Calculated properties

Compound, Symmetry, System, Functional, Lattice thermal conductivity within one 100 nm grain (a) [W/(m K)], Lattice thermal conductivity within one 100 nm grain (b) [W/(m K)], Lattice thermal conductivity within one 100 nm grain (c) [W/(m K)]
NbSe2Cl2, "P-1, #2", T = 300 K, r2SCAN+rVV10, 3.2, 4.4, 1.1